Calculated properties

We ran r2SCAN on orthorhombic intermetallic BaMg₄Pd (No. 51) and found that its cell volume (12 atoms) is 318.4 Å³. We ran r2SCAN+rVV10 on B2 IrAl (No. 221) and found that its unit cell volume is 26.73 Å³ and its number of atoms in the cell is 2. We ran r2SCAN on ScCr2AsO8 (Imm2) and found that its cell volume V is 239.3 Å³, its number of formula units Z is 2 and its volume per atom is 9.970 Å³. We ran r2SCAN on tetragonal lutetium zirconium cobalt boride LuZrCo₄B₄ (No. 123) and found that its unit cell volume is 106.3 Å³ and its number of atoms in the cell is 10. When Cs2Au2I5Cl (I4mm) is calculated with PBE, the volume of the conventional unit cell is 863.5 Å³ and the number of atoms in the cell is 20. When tetragonal SrMoAsO₂ (No. 123) is calculated with r2SCAN, the cell volume is 82.40 Å³ and the number of formula units Z is 1. When SrCaSi (Pnma) is calculated with r2SCAN, the volume of the conventional unit cell (Z = 4) is 363.5 Å³ and the volume per atom is 30.29 Å³. We ran PBEsol on rhombohedral intermetallic Nb₂Ta₃V (No. 166) and found that its unit-cell volume (hexagonal axes) is 315.1 Å³ and its number of atoms in the cell is 18. When Cs2SnCl4 (Fmm2) is calculated with r2SCAN+rVV10, the conventional cell volume is 1040 Å³, the number of atoms in the cell is 28 and the volume per atom is 37.14 Å³. We ran PBEsol on monoclinic strontium silver sulfide SrAg₂S₂ (No. 15) (remark: doubtful: it relaxed to a cell whose proportions differ from the given one's by over 8%) and found that its unit cell volume is 435.5 Å³ and its number of atoms in the cell is 20. We ran r2SCAN on hexagonal close-packed Mg and found that its volume of the unit cell is 44.85 Å³ and its number of atoms in the cell is 2. We ran r2SCAN on monoclinic Bi₅O₇(NO₃) (No. 14) and found that its volume of the unit cell is 1066 Å³ and its number of formula units Z is 4.